r2SCAN+rVV10 predicts that C₅H₂N₂O₆U (C2/c) has an effective mass of electrons in the layer plane of 8.2 m_0, a m_e* (DOS) of 13 m_0, a 300 K effective density of conduction-band states N_C of 1.1e+21 cm⁻³, an energy difference between the first and second conduction bands of 0.00 eV, an effective mass of a hole (m*_h) of 31 m_0 and a m_h* (∥ layers) of 22 m_0.

r2SCAN+rVV10 predicts that LiRhI4 (C2/m) has an effective mass of electrons in the layer plane of 0.82 m_0, a m_e* (DOS) of 4.6 m_0, a 300 K effective density of conduction-band states N_C of 2.4e+20 cm⁻³, an energy difference between the first and second conduction bands of 0.37 eV, an effective mass of a hole (m*_h) of 0.84 m_0 and a m_h* (∥ layers) of 0.65 m_0.